DFT results

Formula	Symmetry	Method	Result
InCdPSe	R3m	r²SCAN+rVV10	main component Vzz of the EFG tensor at Cd -7.65 ×10²¹ V/m²; asymmetry parameter of the electric field gradient at Cd 0.00; main component Vzz of the EFG tensor at In 9.56 ×10²¹ V/m²; asymmetry parameter of the electric field gradient at In 0.00; In quadrupolar coupling constant CQ (absolute value) 179 MHz; maximum indium nuclear quadrupole resonance (NQR) frequency 29.8 MHz
BiRaRb	P6₃/mmc	r²SCAN+rVV10	main component Vzz of the EFG tensor at Bi -3.34 ×10²¹ V/m²; asymmetry parameter of the electric field gradient at Bi 0.00; Bi quadrupolar coupling constant CQ (absolute value) 34.1 MHz; maximum bismuth nuclear quadrupole resonance (NQR) frequency 5.68 MHz
VLaBa₂O₆	Fm-3m	r2SCAN	main component Vzz of the EFG tensor at Ba 0.00 ×10²¹ V/m²; main component Vzz of the EFG tensor at La 0.00 ×10²¹ V/m²; main component Vzz of the EFG tensor at V 0.00 ×10²¹ V/m²; main component Vzz of the EFG tensor at O 0.37 ×10²¹ V/m²; asymmetry parameter of the electric field gradient at O 0.00; O quadrupolar coupling constant CQ (absolute value) 0.228 MHz
AuNiHf	Cmcm	r2SCAN	main component Vzz of the EFG tensor at Ni -2.98 ×10²¹ V/m²; asymmetry parameter of the electric field gradient at Ni 0.30
HfAgTmS₄	Imma	r2SCAN	main component Vzz of the EFG tensor at Ag 0.49 ×10²¹ V/m²; asymmetry parameter of the electric field gradient at Ag 0.44; main component Vzz of the EFG tensor at Hf -8.56 ×10²¹ V/m²; asymmetry parameter of the electric field gradient at Hf 0.29; Hf quadrupolar coupling constant CQ (absolute value) 698 MHz; maximum hafnium nuclear quadrupole resonance (NQR) frequency 148 MHz
C28H29ClCuN3O4	P1	r²SCAN+rVV10	main component Vzz of the EFG tensor at Cu -6.17 ×10²¹ V/m²; asymmetry parameter of the electric field gradient at Cu 0.35; Cu quadrupolar coupling constant CQ (absolute value) 32.8 MHz; maximum copper nuclear quadrupole resonance (NQR) frequency 16.7 MHz; main component Vzz of the EFG tensor at Cl -0.24 ×10²¹ V/m²; asymmetry parameter of the electric field gradient at Cl 0.88
Zn₃Pt₂Hf	P6/mmm	r2SCAN	main component Vzz of the EFG tensor at Hf 39.5 ×10²¹ V/m²; asymmetry parameter of the electric field gradient at Hf 0.00; Hf quadrupolar coupling constant CQ (absolute value) 3221 MHz; maximum hafnium nuclear quadrupole resonance (NQR) frequency 690 MHz; main component Vzz of the EFG tensor at Zn 7.48 ×10²¹ V/m²; asymmetry parameter of the electric field gradient at Zn 0.69
GaAu₄Cu₅	P-1	r2SCAN	main component Vzz of the EFG tensor at Ga 3.69 ×10²¹ V/m²; asymmetry parameter of the electric field gradient at Ga 0.59; Ga quadrupolar coupling constant CQ (absolute value) 15.3 MHz; maximum gallium nuclear quadrupole resonance (NQR) frequency 8.07 MHz
praseodymium oxytelluride (Pr₂O₂Te)	I4/mmm	r2SCAN	main component Vzz of the EFG tensor at O 0.76 ×10²¹ V/m²; asymmetry parameter of the electric field gradient at O 0.00; O quadrupolar coupling constant CQ (absolute value) 0.469 MHz; maximum oxygen nuclear quadrupole resonance (NQR) frequency 0.141 MHz
Th3Pt4	R-3	r2SCAN	main component Vzz of the EFG tensor at Th 13.2 ×10²¹ V/m²; Th quadrupolar coupling constant CQ (absolute value) 994 MHz; maximum thorium nuclear quadrupole resonance (NQR) frequency 279 MHz
manganese disulfide (MnS₂)	C2/m	r²SCAN+rVV10	main component Vzz of the EFG tensor at Mn -0.55 ×10²¹ V/m²; asymmetry parameter of the electric field gradient at Mn 0.98; Mn quadrupolar coupling constant CQ (absolute value) 4.35 MHz; maximum manganese nuclear quadrupole resonance (NQR) frequency 1.16 MHz
Zn₂Au	Cmcm	r2SCAN	main component Vzz of the EFG tensor at Zn 2.11 ×10²¹ V/m²; asymmetry parameter of the electric field gradient at Zn 0.53; Zn quadrupolar coupling constant CQ (absolute value) 6.23 MHz; maximum zinc nuclear quadrupole resonance (NQR) frequency 1.78 MHz
Pt₂RhFe	P4/mmm	r2SCAN	main component Vzz of the EFG tensor at Fe 1.95 ×10²¹ V/m²; asymmetry parameter of the electric field gradient at Fe 0.00; main component Vzz of the EFG tensor at Rh -3.47 ×10²¹ V/m²; asymmetry parameter of the electric field gradient at Rh 0.00
PaCuGe	P-6m2	r2SCAN	main component Vzz of the EFG tensor at Cu -0.34 ×10²¹ V/m²; asymmetry parameter of the electric field gradient at Cu 0.00; Cu quadrupolar coupling constant CQ (absolute value) 1.80 MHz; maximum copper nuclear quadrupole resonance (NQR) frequency 0.898 MHz; main component Vzz of the EFG tensor at Ge -1.70 ×10²¹ V/m²; asymmetry parameter of the electric field gradient at Ge 0.00
Y2PdIn3	Pmm2	r2SCAN	main component Vzz of the EFG tensor at Pd 12.2 ×10²¹ V/m²; asymmetry parameter of the electric field gradient at Pd 0.30; Pd quadrupolar coupling constant CQ (absolute value) 194 MHz; maximum palladium nuclear quadrupole resonance (NQR) frequency 57.3 MHz
ZnPd₃Sr₂Ge₄	P-4m2	r2SCAN	main component Vzz of the EFG tensor at Sr 2.21 ×10²¹ V/m²; asymmetry parameter of the electric field gradient at Sr 0.58; Sr quadrupolar coupling constant CQ (absolute value) 16.3 MHz; maximum strontium nuclear quadrupole resonance (NQR) frequency 2.64 MHz; main component Vzz of the EFG tensor at Zn -0.55 ×10²¹ V/m²; asymmetry parameter of the electric field gradient at Zn 0.00